{"compound": "Mg₄RuIrGe₂", "space_group": "P6̄m2, #187", "method": "PBEsol+SOC", "ħΩ_p [eV]": 4.7, "rms electron speed at EF [×10⁶ m/s]": 0.50, "ω_log [meV]": 13, "Allen–Dynes root-mean-square phonon frequency ω2 [meV]": 18, "λ⟨ω²⟩ [meV²]": 180, "energy below which phonons contribute 50% of the EPC constant λ [meV]": 11}
{"compound": "Er2Rh3Si", "space_group": "R-3m", "method": "r2SCAN meta-GGA", "ħΩ_p [eV]": 4.5, "rms electron speed at EF [×10⁶ m/s]": 0.52, "spin-summed density of states at the Fermi energy [per eV per atom]": 0.49, "Eliashberg coupling constant λ": 0.49, "transport electron-phonon coupling constant": 0.47, "phonon energy ħω where cumulative λtr(ω) reaches λtr/2 [meV]": 14}